First-principles data

compound & space group & method & result & experimental value \\
\hline
InF3 & Pm-3m & r²SCAN & calculated density 4.03 g/cm3; energy relative to competing phases 18 meV atom⁻¹; energy of cohesion 4.05 eV atom⁻¹ & InF3 (R-3c): cohesive energy 4.31 eV per atom (heats of formation); InF3 (hexagonal, R-3c): density 4.39 g/cm³ (298 K) \\
Li4HgAs2 & Pmma & r²SCAN & calculated density 5.16 g/cm3; energy relative to competing phases 28 meV atom⁻¹; energy of cohesion 2.39 eV atom⁻¹; density of states at the Fermi level 0.03 per eV per atom & - \\
TaS$_{2}$Cl$_{2}$ & C2/m & r2SCAN+rVV10 & calculated density 4.88 g/cm3; energy relative to competing phases 25 meV atom⁻¹; energy of cohesion 4.66 eV atom⁻¹ & - \\
TlSbP$_{2}$Se$_{6}$ & P2$_{1}$ & r2SCAN+rVV10 & calculated density 5.29 g/cm3; energy relative to competing phases -18 meV atom⁻¹; energy of cohesion 3.11 eV atom⁻¹ & - \\
CsCo4S4I & Cmmm & r²SCAN & calculated density 4.57 g/cm3; energy of cohesion 3.89 eV atom⁻¹; density of states at the Fermi level 0.411 per eV per atom & - \\
S$_{3}$I & C2/m & r2SCAN+D4 & calculated density 2.86 g/cm3 & - \\
K$_{2}$CuBi & Cmcm & GGA-PBE & calculated density 4.13 g/cm3; energy relative to competing phases 53 meV atom⁻¹; energy of cohesion 2.18 eV atom⁻¹ & - \\
Ba$_{2}$Mn$_{2}$Sb$_{2}$O & P6$_{3}$/mmc & r²SCAN & calculated density 5.54 g/cm3; energy relative to competing phases -46 meV atom⁻¹; energy of cohesion 4.02 eV atom⁻¹ & - \\
RbKNaAs & F$\bar{4}$3m & r²SCAN & calculated density 3.09 g/cm3; energy relative to competing phases 46 meV atom⁻¹; energy of cohesion 1.83 eV atom⁻¹ & - \\
CeIrGe$_{2}$ & Cmcm & r²SCAN & calculated density 9.77 g/cm3; energy relative to competing phases 16 meV atom⁻¹; energy of cohesion 5.57 eV atom⁻¹; density of states at the Fermi level 0.71 per eV per atom & - \\
NaCu$_{4}$S$_{4}$ & P$\bar{3}$m1 & GGA-PBE & calculated density 4.33 g/cm3; energy relative to competing phases -4 meV atom⁻¹; energy of cohesion 3.43 eV atom⁻¹; density of states at the Fermi level 0.26 per eV per atom & - \\
NaBiTeO$_{6}$ & P312 & r2SCAN+rVV10 & calculated density 6.08 g/cm3; energy relative to competing phases 91 meV atom⁻¹; energy of cohesion 3.81 eV atom⁻¹ & - \\